Computed values

Within PET-MAD-S 1.6+D3(BJ) (machine-learned potential), Ga3Al4Sb7 (I-4m2) is found to have a volume of the conventional unit cell (28 atoms) of 806.4 Å³.
Within vdW-DF-cx, sodium tetraiodoaluminate (NaAlI₄) (I4̄) is found to have a conventional cell volume of 513.3 Å³ and a number of formula units Z of 2.
lanthanum scandate (LaScO₃) (P6₃/mmc) was studied in HSE06, where its unit cell volume (10 atoms) equals 149.9 Å³.
CaCu₄Pt (P6̄m2) was studied in PET-OMAD-S (machine-learned potential), where its cell volume V equals 90.71 Å³ and its number of atoms in the cell equals 6.
RhTaO4 (I41md) was studied in r²SCAN, where its unit cell volume (24 atoms) equals 269.3 Å³ and its volume per atom equals 11.22 Å³.
Within PET-OMat-S+D3(BJ) (machine-learned potential), YHfCoAs₂ (P6₃mc) is found to have a volume of the conventional unit cell of 182.1 Å³ and a number of formula units Z of 2.
MoCrP4 (Cm) was studied in GGA-PBEsol, where its unit cell volume (12 atoms) equals 159.8 Å³.
CsRbPtCl₆ (F4̄3m) was studied in LDA, where its unit cell volume equals 907.4 Å³ and its number of formula units Z equals 4.
Within r²SCAN, Mo₃Cu₂Al (P4/mmm) is found to have a unit cell volume (6 atoms) of 84.46 Å³.
Within GGA-PBEsol, AgCd₂AlSe₄ (I4̄2m) is found to have a cell volume V (Z = 2) of 417.7 Å³.
Na₄Zn (I4/mmm) was studied in r²SCAN, where its volume of the unit cell (Z = 2) equals 310.6 Å³ and its volume per atom equals 31.06 Å³.
InB₂P₃ (Cmcm) was studied in PET-OMat-S (machine-learned potential) (remark: doubtful: it relaxed to a cell whose proportions differ from the given one's by over 8%), where its unit-cell volume (Z = 4) equals 472.0 Å³.
Within r²SCAN, Y₅CoGa₂ (Pbam) is found to have a cell volume V (16 atoms) of 394.1 Å³.
AgGaNb₂S₅ (P3m1) was studied in r²SCAN+rVV10, where its cell volume V (Z = 1) equals 171.3 Å³.
Within r²SCAN+rVV10, MgHg₂As₂ (P4₂/nmc) is found to have a unit cell volume of 258.1 Å³, a number of formula units Z of 2 and a volume per atom of 25.81 Å³.
InSb₃SeTe₅ (R3m) was studied in vdW-DF2, where its conventional cell volume (hexagonal axes, Z = 3) equals 1092 Å³ and its volume per atom equals 36.40 Å³.